Computed values

MnPd₅Au₂ (I4/mmm) | r²SCAN | density of states at the Fermi energy: 0.58 per eV per atom
Ca₃MnO₄ (Cmmm) | r2SCAN+U | electron effective mass along b: 0.63 mₑ | electron m* (∥ a): 0.98 mₑ | electron effective mass along the c axis: 1.0 mₑ
ZnMn2Te4 (Fd-3m), (111) surface, ending in Mn over Zn | r2SCAN+rVV10 | workfunction: 3.5 eV
Fe₃Sn₂ (Pnma) | r²SCAN | electron occupation of the 3d subshell per iron atom: 6.8 | centre of gravity of the occupied Fe 3d states with respect to the Fermi energy: -2.77 eV | electron occupation of the 5s subshell per tin atom: 1.5 | centre of gravity of the occupied Sn 5s states with respect to the Fermi energy: -8.08 eV | electron occupation of the 5p subshell per tin atom: 3.0 | centre of gravity of the occupied Sn 5p states with respect to the Fermi energy: -3.67 eV
MgZnSe₂ (Pna2₁) | GGA-PBEsol | transverse acoustic velocity vT in polycrystalline form: 2.142 km/s | θD^el: 247.4 K
L21 Fe₂NbAl | r²SCAN | theoretical min. direct gap: 0.60 eV
Ti₂Ni₃Zn (P3̄m1) | r²SCAN | worst-axis ρ0λ: 16.9 ×10⁻¹⁶ Ω m²
Bi₂NiSnO₆ (P2₁/c) | r2SCAN+U | bismuth electric field gradient (Vzz): -12.6 ×10²¹ V/m² | Bi-site field-gradient asymmetry parameter: 0.65 | absolute value of the nuclear quadrupole coupling constant of bismuth: 129 MHz | highest ν_NQR(Bi): 20.7 MHz | nickel electric field gradient (Vzz): -1.41 ×10²¹ V/m² | Ni-site field-gradient asymmetry parameter: 0.24